Simulation summary

Q: What does r²SCAN give for WPd3 [Pmmn]?
A: The ΔEf is -0.01 eV per atom.

Q: What does MS2 give for NaScPb2O6 [R3] (remark: doubtful: it includes the strain energy of another functional's geometry)?
A: The ΔEf is -1.77 eV per atom.